DFT results

Q: What does r2SCAN+rVV10 give for amorphous Ge38Te62 (remark: a learned potential made the glass)?
A: The volumetric mass density is 5.41 g/cm³.

Task: estimate the r2SCAN+rVV10 result for amorphous Sn80In20 oxide (remark: a learned potential made the glass).
Answer: volumetric mass density 6.54 g/cm³

Q: What does r²SCAN give for Al5AgCu4 in P4/mmm (uniaxially strained by -2.4% along [110])?
A: The crystal density is 6.023 g/cm³ and the avg. NN distance rNN is 2.597 angstrom.

Task: estimate the r²SCAN result for CdBiO3 in R3.
Answer: crystal density 8.51 g/cm³, energy above the convex hull of competing phases 22 meV atom⁻¹ and E_coh per atom 3.53 eV per atom

Q: What does r²SCAN give for Co60Zr15P25 glass (remark: a learned potential made the glass)?
A: The volumetric mass density is 7.50 g/cm³.

Task: estimate the r2SCAN+rVV10 result for Sr2RuH6 in Fm-3m.
Answer: crystal density 4.35 g/cm³, energy above the convex hull of competing phases -252 meV atom⁻¹ and E_coh per atom 3.44 eV per atom
When Sr2RuH6 (Fm-3m) is measured, the density is 4.25 g/cm³ (fluorite-type metal lattice).

Task: estimate the r2SCAN+rVV10 result for amorphous 73.9Al2O3·15.7MgO·10.4HfO2 (remark: a learned potential made the glass).
Answer: mass per unit volume 3.633 g/cm³, Young's modulus of elasticity 146.147 GPa, mean cationic coordination number ⟨CN⟩ 4.638, average bond length 1.846 angstrom and per-atom formation energy -3.236 eV per atom

Task: estimate the r²SCAN result for Ag2HfIrO5 in P1.
Answer: crystal density 9.54 g/cm³, energy above the convex hull of competing phases 51 meV atom⁻¹, E_coh per atom 5.30 eV per atom and DOS at the Fermi level 0.14 per eV per atom

Q: What does r²SCAN give for Na2MgHfO4 in P2/m?
A: The crystal density is 5.65 g/cm³, the energy above the convex hull of competing phases is 39 meV atom⁻¹ and the E_coh per atom is 5.54 eV per atom.

Q: What does r²SCAN give for ordered Ti2Ge0.5Si0.5C in P-6m2?
A: The crystal density is 5.021 g/cm³, the avg. NN distance rNN is 2.264 angstrom, the unit-cell edge length a is 3.066 angstrom, the c lattice constant is 12.85 angstrom and the average of the 12 shortest interatomic distances from the Ge site is 2.899 angstrom.

Q: What does r2SCAN+rVV10 give for amorphous 46.2Al2O3·48.5ZrO2·5.3Nb2O5 (remark: a learned potential made the glass)?
A: The volumetric mass density is 4.22 g/cm³.

Task: estimate the r²SCAN result for NdCrB4 in Pbam.
Answer: crystal density 6.29 g/cm³, energy above the convex hull of competing phases -27 meV atom⁻¹ and DOS at the Fermi level 0.05 per eV per atom

Task: estimate the r2SCAN+rVV10 result for amorphous Ge27Si34Te39 (remark: a learned potential made the glass).
Answer: mass per unit volume 4.579 g/cm³, Young's modulus of elasticity 41.263 GPa, mean coordination number (MCN) 3.217, average bond length 2.518 angstrom and per-atom formation energy 0.084 eV per atom

Q: What does r²SCAN give for Fe64Zr17Si19 glass (remark: a learned potential made the glass)?
A: The mass per unit volume is 6.857 g/cm³ and the per-atom formation energy is -0.150 eV per atom.

Task: estimate the r2SCAN+rVV10 result for Sc3GeTe2 in Fddd.
Answer: crystal density 5.39 g/cm³, energy above the convex hull of competing phases -12 meV atom⁻¹, E_coh per atom 4.90 eV per atom and DOS at the Fermi level 0.42 per eV per atom

Q: What does GGA-PBEsol give for AlV3 in Pm-3n (uniaxially strained by +0.75% along [110])?
A: The crystal density is 5.566 g/cm³, the avg. NN distance rNN is 2.380 angstrom, the minimum first-shell distance around V is 2.273 angstrom, the maximum distance from V to its first-shell neighbors is 2.967 angstrom and the mean lateral strain ε_lat is -0.361 %.